[r²SCAN] rhombohedral V₃N₂ [R3̄c, #167]: interband ε2 (3 eV) = 14, interband ε2 (5 eV) = 6.4
[r2SCAN+rVV10] monoclinic Co₂PtSe₆ [C2/m, #12]: interband ε2 (0.5 eV) = 30, interband ε2 (0.75 eV) = 18, interband ε2 (1 eV) = 17, interband ε2 (1.25 eV) = 15, interband ε2 (1.5 eV) = 14, interband ε2 (2 eV) = 16
[r²SCAN] tetragonal NiRh₆Pt [P4/mmm, #123]: interband ε2 (0.5 eV) = 193, interband ε2 (0.75 eV) = 96, interband ε2 (1 eV) = 63, interband ε2 (1.25 eV) = 55, interband ε2 (1.5 eV) = 45, interband ε2 (2 eV) = 29
[r²SCAN] Sc5Zr3N8 [R-3m]: interband ε2 (0.5 eV) = 7.4, interband ε2 (0.75 eV) = 1.4, interband ε2 (1 eV) = 0.53, interband ε2 (1.25 eV) = 0.32, interband ε2 (1.5 eV) = 0.34, interband ε2 (2 eV) = 0.23
[r²SCAN] Sc2OsRh [Fm-3m]: interband ε2 (3 eV) = 11, interband ε2 (5 eV) = 14
[r²SCAN] rhombohedral Sc₂MgAu₄Al [R3̄m, #166]: interband ε2 (0.5 eV) = 124, interband ε2 (0.75 eV) = 59, interband ε2 (1 eV) = 33, interband ε2 (1.25 eV) = 20, interband ε2 (1.5 eV) = 13, interband ε2 (2 eV) = 7.7
[r²SCAN] tetragonal Ca₄Au₃Ge [I4/mmm, #139]: interband ε2 (3 eV) = 4.9, interband ε2 (5 eV) = 4.6
[r²SCAN] monoclinic Mg₅Ir [C2/m, #12]: interband ε2 (3 eV) = 12, interband ε2 (5 eV) = 3.3
[r²SCAN] monoclinic AuSbAs₂ [C2/m, #12]: interband ε2 (0.5 eV) = 29, interband ε2 (0.75 eV) = 34, interband ε2 (1 eV) = 38, interband ε2 (1.25 eV) = 38, interband ε2 (1.5 eV) = 27, interband ε2 (2 eV) = 20
[r²SCAN] Zr4Co7Ge6 [Im-3m]: interband ε2 (3 eV) = 17, interband ε2 (5 eV) = 12
[r²SCAN] tetragonal YMgZr₂ [P4mm, #99]: interband ε2 (3 eV) = 12, interband ε2 (5 eV) = 5.1
[r²SCAN] orthorhombic Mg₂Ag₅Au [Pbam, #55]: interband ε2 (0.5 eV) = 72, interband ε2 (0.75 eV) = 20, interband ε2 (1 eV) = 8.5, interband ε2 (1.25 eV) = 4.6, interband ε2 (1.5 eV) = 2.8, interband ε2 (2 eV) = 2.6
[r²SCAN] orthorhombic ScNiIr [Imma, #74]: interband ε2 (0.5 eV) = 83, interband ε2 (0.75 eV) = 54, interband ε2 (1 eV) = 45, interband ε2 (1.25 eV) = 40, interband ε2 (1.5 eV) = 40, interband ε2 (2 eV) = 31
[r²SCAN] Zr6ZnSn [Pm-3]: interband ε2 (0.5 eV) = 114, interband ε2 (0.75 eV) = 77, interband ε2 (1 eV) = 55, interband ε2 (1.25 eV) = 47, interband ε2 (1.5 eV) = 29, interband ε2 (2 eV) = 23
[r²SCAN] Ba2Ir3PdSn4 [P-4m2]: interband ε2 (0.5 eV) = 67, interband ε2 (0.75 eV) = 47, interband ε2 (1 eV) = 37, interband ε2 (1.25 eV) = 26, interband ε2 (1.5 eV) = 18, interband ε2 (2 eV) = 13
[r²SCAN] tetragonal Sr₂PdPt₃Zn₄ [P4̄m2, #115]: interband ε2 (3 eV) = 10, interband ε2 (5 eV) = 4.4